First-principles data

Be₄H₁₂Pu (space group Im3̄, no. 204) / r²SCAN / separation of the two highest valence bands in the VBM spin channel: 0.00 eV
CrF₆Ge₂ (space group C2/c, no. 15) / r2SCAN+U+rVV10 / separation of the two highest valence bands in the VBM spin channel: 0.00 eV
BaO₆RhTe (space group P312, no. 149) / r²SCAN / separation of the two highest valence bands in the VBM spin channel: 0.00 eV
NpO₆Sr₃ (space group R3̄, no. 148) / r²SCAN / separation of the two highest valence bands in the VBM spin channel: 0.86 eV / magnitude of the VBM offset between spin channels: 0.02 eV
LiInPu2Cl8 (space group P2/m) / r2SCAN+rVV10 / separation of the two highest valence bands in the VBM spin channel: 0.01 eV
BiCu₂NaO₄ (space group P4/nmm, no. 129) / r²SCAN / separation of the two highest valence bands in the VBM spin channel: 0.00 eV
CoO₆Pt₃ (space group Cmmm, no. 65) / r2SCAN+U / separation of the two highest valence bands in the VBM spin channel: 0.99 eV
Co(PO4)(OH) (space group P-1) / r2SCAN+U / separation of the two highest valence bands in the VBM spin channel: 0.00 eV
CoF₆Na₃ (space group P2₁/c, no. 14) / r2SCAN+U / separation of the two highest valence bands in the VBM spin channel: 0.00 eV
CuF₉Pd₂Rb₃ (space group C2/m, no. 12) / r²SCAN / separation of the two highest valence bands in the VBM spin channel: 0.08 eV
Rb₃S₈Sc₃U (space group R3̄m, no. 166) / r2SCAN+rVV10 / separation of the two highest valence bands in the VBM spin channel: 0.03 eV
CuO (space group P4₂/mmc, no. 131) / r²SCAN / separation of the two highest valence bands in the VBM spin channel: 0.30 eV